At the DFT-HSE06 level, In2Ga2N3As (space group Pmm2) shows a wavenumber of the lowest-lying optical phonon at the Brillouin zone centre (negative if imaginary) of 60.91 cm⁻¹. At the DFT-HSE06 level, a niobium substitutional on silicon (Nb_Si) in glassy HfSiO4 (mean over sites) (remark: this method failed its lab check; a learned potential made the glass) shows an effective correlation energy U for charge state 0 of 0.87 eV. At the r2SCAN+rVV10 level, SrSnTe2 (space group R-3m) (at 300 K) shows a grain-interior phonon thermal conductivity parallel to a at 100 nm grain size of 1.4 W/mK, an intragranular κ_lat along the b axis (grain size 100 nm) of 1.4 W/mK and a lattice thermal conductivity along the c axis within a single 100 nm grain of 1.5 W/mK. According to PBEsol + SOC, LaIrAs (space group I41md) has a temperature coefficient of resistance (TCR) at room temperature of 0.34 % per K, a ρ(77 K) of 28 micro-ohm cm, a 8 nm wire resistivity at room temperature along the best of three axes of 150 micro-ohm cm, a current-weighted MFP at room temperature of 1.8 nm, a transport relaxation time τtr (Drude model, 300 K) of 4.5 fs and an electronic contribution to the thermal conductivity at room temperature (Wiedemann–Franz law) of 5.6 W/mK.